Simulation summary

DFT-r2SCAN gives Al6NiCo3Ti2 (I4mm, no. 107) a volume of the unit cell of 309.8 Å³ and a number of atoms in the cell of 24.
DFT-r2SCAN predicts that Al3NPAs (Imm2, no. 44) has a volume of the unit cell (12 atoms) of 204.8 Å³.
DFT-r2SCAN predicts that Nb2ZrB6 (P6/mmm, no. 191) has a volume of the unit cell of 86.04 Å³, a number of atoms in the cell of 9 and a volume per atom of 9.560 Å³.
DFT-PBEsol gives BaSnZr2O6 (Pmm2) a volume of the unit cell (10 atoms) of 145.1 Å³.
r2SCANh predicts that Mg15Zn8SnSe16S8 (P1) has a volume of the unit cell (Z = 1) of 1159 Å³.
DFT-r2SCAN gives AgLu7Ge4O20 (P-1, no. 2) a volume of the unit cell (64 atoms) of 854.4 Å³ and a volume per atom of 13.35 Å³.
DFT-HSE06 gives TaTiK2O6 (Fm-3m, no. 225) a volume of the unit cell (40 atoms) of 494.0 Å³ and a volume per atom of 12.35 Å³.
DFT-r2SCAN predicts that Sn2Ir2Zn (C2/m, no. 12) has a volume of the unit cell of 180.8 Å³, a number of atoms in the cell of 10 and a volume per atom of 18.08 Å³.